Simulation summary

Crystal	Space group	Functional	Calculated direct QP gap (G₀W₀+SOC) [eV]	Calculated Eg,dir − Eg (G0W0+SOC) [eV]
rutile SnO2	P42/mnm	G₀W₀@r²SCAN (with r²SCAN's spin-orbit coupling added)	3.31	0.00
Cd2S4Si	Fd-3m	G₀W₀@r²SCAN (with r²SCAN's spin-orbit coupling added)	1.74	0.00